DFT results

- monoclinic SbAs3Te6 in P21/m, V_As, Wyck. 2e, frac. coords 0.58 0.25 0.63, defect's lowest-energy growth limit: r2SCAN+rVV10 with HSE06 band edges charge-state +1 formation energy (EF at the VB maximum) 0.27 eV, charge-state -1 formation energy (EF at the VB maximum) 1.13 eV, charge-state -3 formation energy (EF at the VB maximum) 1.45 eV
- CdZn4Se5 in R3m, Cr on Zn's site, site 3a at 0 0 0.8, in the growth that favours it most: r2SCAN with HSE06 band edges (remark: further charges may be stable) charge-state +2 formation energy (EF at the VB maximum) 0.65 eV, charge-state +1 formation energy (EF at the VB maximum) 0.26 eV, charge-state 0 formation energy (EF at the VB maximum) 0.80 eV, charge-state -1 formation energy (EF at the VB maximum) 2.53 eV
- hexagonal hafnium disulfide (HfS2) in P63/mmc, Ta_Hf, at the chemical potential limit most favorable to the defect: r2SCAN+rVV10 with HSE06 band edges (remark: further charges may be stable) charge-state +1 formation energy (EF at the VB maximum) -0.64 eV, charge-state 0 formation energy (EF at the VB maximum) 0.57 eV, charge-state -1 formation energy (EF at the VB maximum) 2.46 eV
- tetragonal Cs3ZnH5 in I4/mcm, Sr_Cs, 8h position, fractional coordinates 0.18, 0.68, 0, at the chemical potentials of the compound's decomposition products: r2SCAN with HSE06 band edges charge-state +1 formation energy (EF at the VB maximum) -1.62 eV, charge-state 0 formation energy (EF at the VB maximum) 1.98 eV, charge-state -1 formation energy (EF at the VB maximum) 5.71 eV
- zinc-blende gallium nitride in F-43m, C_N, at the chemical potential limit most favorable to the defect: r2SCAN with HSE06 band edges (remark: further charges may be stable) charge-state 0 formation energy (EF at the VB maximum) 2.40 eV, charge-state -1 formation energy (EF at the VB maximum) 3.60 eV
- monoclinic Sr2GaSiP in P21/m, V_P, at the chemical potential limit most favorable to the defect: r2SCAN+rVV10 with HSE06 band edges (remark: further charges may be stable) charge-state +2 formation energy (EF at the VB maximum) 0.26 eV, charge-state +1 formation energy (EF at the VB maximum) -0.09 eV, charge-state 0 formation energy (EF at the VB maximum) 0.34 eV
- hexagonal-diamond germanium, N_Ge, at the chemical potential limit most favorable to the defect: r2SCAN with HSE06 band edges charge-state +1 formation energy (EF at the VB maximum) 3.69 eV, charge-state 0 formation energy (EF at the VB maximum) 3.47 eV, charge-state -1 formation energy (EF at the VB maximum) 3.59 eV
- high-temperature lanthanum borate, Ge_B, at the chemical potential limit most favorable to the defect: r2SCAN with HSE06 band edges charge-state +1 formation energy (EF at the VB maximum) -1.29 eV, charge-state 0 formation energy (EF at the VB maximum) 1.73 eV, charge-state -1 formation energy (EF at the VB maximum) 4.19 eV